Crystal, Symmetry, Case, Functional, Result
C5H9Cl4FeN2, P21, -, r2SCAN+rVV10, formation energy from the elements -0.41 eV/atom
Pd₂CuAg, R3m, -, r²SCAN, electric field gradient (EFG) Vzz at copper nuclei -2.04 ×10²¹ V/m²; electric field gradient asymmetry η at the copper nucleus 0.00; magnitude of CQ(Cu) 10.8 MHz; highest pure quadrupole resonance frequency of copper 5.41 MHz; electric field gradient (EFG) Vzz at silver nuclei -2.67 ×10²¹ V/m²; electric field gradient asymmetry η at the silver nucleus 0.00
FeCuZn₆, P4/mmm, -, r²SCAN, K0 116 GPa
K₃ScSb₂, Ibam, antimony-121 Mössbauer spectra, r2SCAN+rVV10, isomeric shift of Sb referred to InSb 1.19 mm/s; Sb quadrupole interaction eQV_zz -2.62 mm/s; electric field gradient (EFG) Vzz at antimony nuclei 5.99 ×10²¹ V/m²; electric field gradient asymmetry η at the antimony nucleus 0.23